## Mn3Zr2Ge (P6_3/mmc, No. 194)
r²SCAN results
density: 6.92 g/cm³
energy above competing phases: 63 meV/atom
cohesive energy: 4.54 eV/atom
states at Fermi level: 0.55 per eV per atom

## TiTaN2 (P63/mmc)
r²SCAN results
density: 10.59 g/cm³
energy above competing phases: 70 meV/atom
cohesive energy: 7.14 eV/atom
states at Fermi level: 0.46 per eV per atom

## Ge32As37Te31 glass
r2SCAN+rVV10 results
remark: a learned potential made the glass
density: 5.181 g/cm³
Young's modulus: 29.450 GPa
mean coordination: 3.027
mean bond length: 2.565 Å
formation energy: 0.085 eV/atom

## NaSr3CBr3 (I4132)
r²SCAN results
density: 3.99 g/cm³
energy above competing phases: 101 meV/atom
cohesive energy: 3.57 eV/atom

## GdFe3B4O12 (P3_121, No. 152)
r2SCAN+U results
density: 4.64 g/cm³
energy above competing phases: 9 meV/atom

## Sn3Mg2Pb3S8 (Cm, No. 8)
PBEsol results
density: 5.798 g/cm³
mean distance to the nearest neighbour: 2.781 Å
lattice constant a: 26.62 Å
lattice constant b: 4.003 Å
lattice constant c: 6.924 Å
β of the conventional cell: 95.08 °

## ordered Mg0.8Cd0.2Se (P3m1, No. 156)
r2SCAN+rVV10 results
density: 3.78 g/cm³
energy above competing phases: 17 meV/atom
cohesive energy: 3.52 eV/atom

## GeS2 (Pnnm, No. 58)
r²SCAN results
density: 3.405 g/cm³
mean distance to the nearest neighbour: 2.292 Å
lattice constant a: 5.110 Å
lattice constant b: 6.576 Å
lattice constant c: 3.969 Å
mean distance from the Ge site to its 6 nearest neighbours: 2.738 Å
measured: GeS2 (phase not stated): density 2.94 g/cm³ (287 K)

## Ga3MoZr (Cc, No. 9), no spin
r²SCAN results
density: 8.08 g/cm³
cohesive energy: 4.30 eV/atom
states at Fermi level: 0.513 per eV per atom

## amorphous Si39B28Al20Zr13 oxide
r2SCAN+rVV10 results
remark: a learned potential made the glass
density: 2.666 g/cm³
Young's modulus: 65.137 GPa
mean coordination of the cations: 3.986
mean bond length: 1.690 Å
formation energy: -2.964 eV/atom

## TiLaGe3 (P6_3/mmc, No. 194)
r²SCAN results
density: 6.58 g/cm³
energy above competing phases: -58 meV/atom
cohesive energy: 4.82 eV/atom
states at Fermi level: 0.25 per eV per atom

## MoVNb2Na2K2O12 (P4mm, No. 99), no spin
r²SCAN results
density: 4.30 g/cm³
cohesive energy: 5.56 eV/atom
states at Fermi level: 0.111 per eV per atom

## TiPtAg (P4/nmm)
r²SCAN results
density: 11.93 g/cm³
mean distance to the nearest neighbour: 2.681 Å
lattice constant a: 3.372 Å
lattice constant c: 8.595 Å
mean distance from the Ag site to its 14 nearest neighbours: 3.000 Å

## Ge26As34Se40 glass
r2SCAN+rVV10 results
remark: a learned potential made the glass
density: 4.581 g/cm³
Young's modulus: 24.660 GPa
mean coordination: 2.850
mean bond length: 2.437 Å
formation energy: -0.063 eV/atom

## Ga4As2O11 (P21/c)
r²SCAN results
density: 4.72 g/cm³
cohesive energy: 4.50 eV/atom

## amorphous Zn53Ga38Hf9 oxide
r2SCAN+rVV10 results
remark: a learned potential made the glass
density: 5.90 g/cm³